First-principles data

PBEsol+DMFT predicts that MoAlOCl4 [C2/m] has a linear specific heat coefficient γ of 11.711 mJ/(mol K²).